Ti3W2Al11 in P4mm / DFT-PBEsol / unit cell volume 243.1 Å³ / number of atoms in the cell 16
α-strontium phosphate in R-3m / r²SCAN0 / volume of the unit cell (hexagonal axes, Z = 3) 491.4 Å³
Ta3MoSe8 in Imm2 / rev-vdW-DF2 / conventional cell volume (Z = 2) 521.6 Å³
Ba4PtP in P2/m / DFT-PBEsol / volume of the unit cell 273.7 Å³ / number of atoms in the cell 6